Computed values

[r2SCAN+rVV10] (CO2)(SO2F2) [P-421m]: mean atomic volume = 13.7 Å³ per atom
[DFT (PBEsol)] Pt2Mo5W [P-4m2]: lowest optical-branch frequency at the BZ center (negative for an imaginary mode) = 90.53 cm^-1
[DFT (r2SCAN)] Nb2TaSe4 [C2/m]: 44 component of the elastic stiffness tensor in Voigt notation = 64.5 GPa, 55 component of the elastic stiffness tensor in Voigt notation = 58.6 GPa, 66 component of the elastic stiffness tensor in Voigt notation = 58.8 GPa, 15 component of the elastic stiffness tensor in Voigt notation = -4.8 GPa, 25 component of the elastic stiffness tensor in Voigt notation = 17.3 GPa, 35 component of the elastic stiffness tensor in Voigt notation = 20.8 GPa
[r2SCAN+rVV10] Pmmn CuTe(001) on Fm-3m TaN(100): work of separation = 1.13 J/m^2, minimum distance across the interface d_min = 2.95 angstrom, work function difference (film minus the substrate) = 1.50 eV
[hybrid DFT (HSE06)] Al3CuSc2 [Cm]: formation energy from the elements = -0.48 eV atom⁻¹
[DFT (r2SCAN)] ZnGeAsP [R3m]: reflectivity for light of wavelength 450 nm = 36 %, reflectivity for light of wavelength 550 nm = 35 %, reflectivity for light of wavelength 633 nm = 34 %, reflectivity for light of wavelength 650 nm = 35 %
[DFT (r2SCAN)] Cd5HgO6 [C2/m]: vibrational free energy F_vib at T = 50 K = 40 meV atom⁻¹, vibrational free energy F_vib at T = 100 K = 36 meV atom⁻¹, vibrational free energy F_vib at T = 200 K = 20 meV atom⁻¹, vibrational free energy F_vib at T = 298 K = -6 meV atom⁻¹, vibrational free energy F_vib at T = 600 K = -127 meV atom⁻¹, vibrational free energy F_vib at T = 1000 K = -346 meV atom⁻¹
[r2SCAN+rVV10] AcIn2TlBr6 [R3]: mean atomic volume = 36.0 Å³ per atom
[DFT (PBEsol)] PbZn4Te5 [I4/mmm]: mean atomic volume = 25.1 Å³ per atom
[DFT (r2SCAN)] NbCu3Se3S [R3m]: VB1–VB2 splitting = 0.02 eV
[r2SCAN+U] K2MnNb6Cl18 [R-3], at 300 K: wavenumber below which vibrational modes carry 50% of the heat current = 29 cm^-1, wavenumber below which vibrational modes carry 90% of the heat current = 130 cm^-1
[DFT (r2SCAN)] MgAl2B28 [Cm]: closest B–B contact distance = 1.70 angstrom, shortest Al–B bond length = 2.05 angstrom, shortest Mg–B bond length = 2.31 angstrom
[r2SCAN with HSE06 band edges] InS [I4/mmm], vacant In site, in the growth that favours it most: ΔHf (EF = E_VBM + Eg/2) = 1.86 eV
[DFT (r2SCAN)] TiHf2ScP4 [P2/m]: bulk resistivity times mean free path along the axis where the product is largest = 33.1 ×10⁻¹⁶ Ω m²
[DFT (r2SCAN)] Ru2Ta6Ti [C2/m]: mean Bader atomic volume of titanium = 10.3 Å3, mean Bader atomic volume of tantalum = 16.6 Å3, mean Bader atomic volume of ruthenium = 20.2 Å3
[r2SCAN+rVV10] SrBi3 [Pm-3m]: zz component of the Sr electric-field-gradient tensor in its principal axis system = 0.00 ×10²¹ V/m², zz component of the Bi electric-field-gradient tensor in its principal axis system = 55.5 ×10²¹ V/m², electric field gradient asymmetry η at the bismuth nucleus = 0.00, size of the Bi NMR quadrupolar coupling CQ = 567 MHz, maximum bismuth nuclear quadrupole resonance (NQR) frequency = 94.4 MHz